Formula & Theory & Remark & Electron barrier [eV] & Hole barrier [eV] \\
\hline
Ti$_{2}$AlC on a Ge(111) substrate & r2SCAN with HSE06 band edges & this method failed its lab check & 0.34 & 0.31 \\
MgO(100) with a TiAlN$_{2}$(001) [rock salt (100)] overlayer & r2SCAN+rVV10 with HSE06 band edges & this method failed a lab check: a barrier's change between two metals on one substrate & 0.589 & 6.10 \\